NbWSe2Te2 (P3m1) by PBEsol+DMFT -> Sommerfeld parameter γ 11.358 mJ/(mol K²)
Hf2VNbN4 (P3m1, no. 156) by PBEsol+DMFT -> Sommerfeld parameter γ 10.552 mJ/(mol K²)
Fe4CoGa5 (P4/mmm, no. 123) by PBEsol+DMFT -> Sommerfeld parameter γ 54.40 mJ/(mol K²)
ScTiRu6B (F-43m) by PBEsol+DMFT -> Sommerfeld parameter γ 40.131 mJ/(mol K²)
Zr2Ti2AsSb (I4mm, no. 107) by PBEsol+DMFT -> Sommerfeld parameter γ 9.708 mJ/(mol K²)
Ta5Mn4Ni (P4/mmm, no. 123) by PBEsol+DMFT -> Sommerfeld parameter γ 17.01 mJ/(mol K²)
tetragonal CrB (I41/amd, no. 141) by PBEsol+DMFT -> Sommerfeld parameter γ 2.922 mJ/(mol K²)
Hf3NbCN3 (Pm-3m, no. 221) by PBEsol+DMFT -> Sommerfeld parameter γ 6.816 mJ/(mol K²)